Ga2Se2S in Cc, monoclinic by r2SCAN meta-GGA -> electron mass (at 4° from the normal to the ab plane) 0.17 m_e, electron mass (along b) 0.25 m_e, electron mass (at 4° from a) 0.28 m_e
GaSe2 in Pm by r2SCAN+rVV10 shifted to the HSE06 gap -> refractive index at long wavelengths 2.81, electronic permittivity 7.92, refractive index at 589 nm 3.03, birefringence at long wavelengths 0.412, birefringence at 589 nm 0.698, onset of direct absorption at 1 per μm 1.04 eV
MoAl in Cmmm by r2SCAN meta-GGA -> volume 15.1 Å³ per atom
TlSbH2F8 in C2/m, monoclinic by r2SCAN+rVV10 -> energy above hull 43 meV/atom, cohesive energy 3.59 eV/atom, density 4.59 g/cm³, formation energy with spin-orbit coupling -2.163 eV/atom
La4GaPS2 in P2/m by r2SCAN+rVV10 -> elastic constant (C46) 21.2 GPa
KMgSb in P4/nmm, tetragonal by r2SCAN and r2SCAN+rVV10 -> electronic permittivity 6.57, ionic permittivity 4.23, refractive index 2.56, birefringence 0.341, reflectance below the gap 0.192, electronic polarisability 14.6 Å³ per formula unit
zinc tellurite in Pbca, orthorhombic by r2SCAN meta-GGA -> energy of formation -1.33 eV per atom [experiment: formation enthalpy -717.4 kJ/mol (crystalline)]
In3Te4 in R-3m, neutral Te vacancy, site 6c at 0 0 0.13, Te-rich by r2SCAN+rVV10 -> defect formation energy 1.61 eV
TiN2O6F2 in P-3m1, trigonal by SevenNet-0+D3(BJ) (machine-learned potential) -> energy of formation -0.97 eV per atom
BaMg2In4Ga in R-3m, rhombohedral by r2SCAN meta-GGA -> states at the Fermi level per eV per atom of its element (Ba 5d) 0.61, states at the Fermi level per eV per atom of its element (In 5s) 0.11, states at the Fermi level per eV per atom of its element (In 5p) 0.39, states at the Fermi level per eV per atom of its element (Ga 4s) 0.11, states at the Fermi level per eV per atom of its element (Ga 4p) 0.34
Ti12Ga3Ge in Pmmm, orthorhombic by r2SCAN meta-GGA -> states at the Fermi level per eV per atom of its element (Ti 3d) 1.01, states at the Fermi level per eV per atom of its element (Ga 4s) 0.019, states at the Fermi level per eV per atom of its element (Ga 4p) 0.24, states at the Fermi level per eV per atom of its element (Ge 4s) 0.013, states at the Fermi level per eV per atom of its element (Ge 4p) 0.16
Ti9In3O2 in C2, monoclinic by r2SCAN meta-GGA -> mean Bader basin volume (Ti) 13.1 Å³, mean Bader basin volume (In) 27.0 Å³, mean Bader basin volume (O) 10.4 Å³
A15 Cr3Pt by HSE06 hybrid DFT -> theoretical band gap 0.00 eV
GdOs2B2 in Fddd by r2SCAN meta-GGA (remark: metallic, and in good metals electrons carry most of the heat) -> electronic thermal conductivity by Wiedemann Franz at 300 K (PBEsol) 12 W/(m K), bulk over shear modulus 3.29, longitudinal sound speed 4.82 km/s, transverse sound speed 2.24 km/s, mean sound speed 2.53 km/s, Debye temperature 307 K, minimum lattice thermal conductivity 0.86 W/(m K)
bcc W(110) with a W2C(111) overlayer by r2SCAN+rVV10 -> work of separation 5.21 J/m², shortest distance across 2.21 Å, contact potential -0.59 eV
SrCo2Sb2 in I4/mmm, (101) surface, 12.0 Å film by r2SCAN+rVV10 -> net moment 0.58 μB per atom
AcPd2F8 in Immm, orthorhombic by r2SCAN meta-GGA -> plasma frequency 2.49 eV, rms Fermi velocity 4.49 ×10⁵ m/s, resistivity times mean free path 38.2 ×10⁻¹⁶ Ω m², lowest plasma frequency 0.33 eV, highest plasma frequency 4.28 eV, resistivity times mean free path along best axis 13.0 ×10⁻¹⁶ Ω m²
CaGeH6 in R-3, rhombohedral by HSE06 hybrid DFT -> theoretical smallest direct gap 2.836 eV
Y2MgSe4 spinel, Y self-interstitial by HSE06 hybrid DFT (remark: further charges may be stable) -> transition level above valence band (+3/+2) 1.67 eV, transition level below conduction band (+3/+2) 0.50 eV, transition level above valence band (+2/+1) 2.11 eV, transition level below conduction band (+2/+1) 0.05 eV, transition level above valence band (+1/0) 2.13 eV, transition level below conduction band (+1/0) 0.04 eV
lutetium dititanate in C2/m, monoclinic by GW (G₀W₀@r2SCAN) -> theoretical least direct gap 6.27 eV, quasiparticle weight at valence top 0.76, quasiparticle weight at conduction bottom 0.75, theoretical band gap with spin-orbit coupling 6.16 eV, theoretical least direct gap with spin-orbit coupling 6.18 eV
ferroelectric orthorhombic HfO2(100) contacted by Ti2Se(100) by r2SCAN+rVV10 with HSE06 band edges (remark: this method failed a lab check: a barrier's change between two metals on one substrate) -> electron barrier 1.31 eV, hole barrier 4.73 eV
CaPu2F7 in R-3m, rhombohedral by r2SCAN+U -> volume 16.2 Å³ per atom
Ni3Rh3S8 in R-3m by r2SCAN meta-GGA -> density 5.50 g/cm³
B11 TiAg in P4/nmm by r2SCAN meta-GGA (remark: without LO-TO splitting) -> top optical phonon 301 cm⁻¹